Computed values

We ran DFT (PBEsol) on rhombohedral HfPbLa2O6 in R3, #146 and found that its cell volume (hexagonal axes, 30 atoms) is 475.7 Å³. We ran hybrid DFT (HSE06) on monoclinic CdAg2GeTe2S2 in C2, #5 and found that its unit cell volume is 438.1 Å³, its number of atoms in the cell is 16 and its volume per atom is 27.38 Å³. We ran DFT (PBEsol) on tetragonal Hg2Ru6Ta11 in P4/nmm, #129 and found that its unit cell volume is 637.6 Å³ and its number of formula units Z is 2. When orthorhombic RbGdMo2O8 (rubidium gadolinium bis(molybdate)) in Pbcn, #60 is calculated with DFT (r2SCAN), the unit cell volume is 795.8 Å³ and the number of formula units Z is 4. We ran DFT (PBE) on CoNi3Si8 in P4/mmm and found that its volume of the conventional unit cell (12 atoms) is 158.3 Å³. We ran DFT (r2SCAN) on tetragonal SnPt5P in P4/mmm, #123 and found that its cell volume is 111.2 Å³ and its number of formula units Z is 1. When monoclinic VLa2Te4 in P2_1/m, #11 is calculated with r2SCAN+rVV10, the cell volume is 432.2 Å³, the number of atoms in the cell is 14 and the volume per atom is 30.87 Å³. We ran DFT (r2SCAN) on Li5BiO in Cmme and found that its conventional cell volume is 2019 Å³, its number of atoms in the cell is 140 and its volume per atom is 14.42 Å³.